Computed values

According to r²SCAN+rVV10, In4SnTe3 (No. 140) has a mean net atomic charge of In from Bader analysis of 0.42 e, a mean net atomic charge of Sn from Bader analysis of 0.63 e and a mean net atomic charge of Te from Bader analysis of -0.78 e.
According to r²SCAN+rVV10, NaIn2PaTe4 (No. 10) has a mean net atomic charge of Na from Bader analysis of 0.85 e, a mean net atomic charge of In from Bader analysis of 0.63 e, a mean net atomic charge of Pa from Bader analysis of 1.81 e and a mean net atomic charge of Te from Bader analysis of -0.98 e.
At the r²SCAN level, Fe2PtCu (No. 123) shows a mean net atomic charge of Fe from Bader analysis of 0.52 e, a mean net atomic charge of Pt from Bader analysis of -1.07 e and a mean net atomic charge of Cu from Bader analysis of 0.03 e.
At the r²SCAN+rVV10 level, C8H16I4O4U (No. 14) shows a mean net atomic charge of U from Bader analysis of 2.18 e, a mean net atomic charge of H from Bader analysis of 0.06 e, a mean net atomic charge of C from Bader analysis of 0.44 e, a mean net atomic charge of O from Bader analysis of -1.13 e and a mean net atomic charge of I from Bader analysis of -0.55 e.